linear response in PBEsol run on Sc3Ni4As4 (space group No. 71) finished: electron-phonon coupling λ = 0.21
linear response in r2SCAN run on Tc5Si3 (space group No. 193), spin-orbit: if heavy finished: electron-phonon coupling λ = 0.47
linear response in r2SCAN run on Ho2NiSi (space group P21/m) finished: electron-phonon coupling λ = 0.22
linear response in r2SCAN run on Tb3ReB7 (space group No. 63) finished: electron-phonon coupling λ = 0.53